Calculated properties

Ag2 Br9 Cs3 Pd1 (space group P$\bar{3}$m1) by r2SCAN+rVV10 → ε$_{1}$ at 633 nm -1.5, imaginary dielectric function ε$_{2}$(633 nm) 3.1